First-principles data

We ran DFT (PBEsol) on CaAgCuSi$_2$ (F222, No. 22) and found that its unit cell volume (20 atoms) is 343.7 Å³.
When NaPtAlO$_4$ (Imma, No. 74) is calculated with DFT (r2SCAN), the unit cell volume (Z = 4) is 311.4 Å³.
We ran DFT (r2SCAN) on baddeleyite-type hafnium(IV) oxide and found that its unit cell volume (12 atoms) is 138.4 Å³.
We ran r2SCAN+U on Fe$_2$MoO$_6$ (Cmc2$_1$, No. 36) and found that its unit cell volume is 534.2 Å³, its number of formula units Z is 4 and its volume per atom is 14.84 Å³.
When gamma-titanium monoaluminide (P4/mmm, No. 123) is calculated with DFT (PBEsol), the unit cell volume (2 atoms) is 31.53 Å³.
When PtReTe$_4$ (P2/m, No. 10) is calculated with rev-vdW-DF2, the unit cell volume (Z = 1) is 153.0 Å³.
We ran DFT (PBEsol) on CaCl2 (P42/mnm) and found that its unit cell volume (6 atoms) is 166.7 Å³ and its volume per atom is 27.78 Å³.
We ran DFT (r2SCAN) on YZn$_3$Ga$_2$ (Immm, No. 71) and found that its unit cell volume is 427.0 Å³ and its number of atoms in the cell is 24.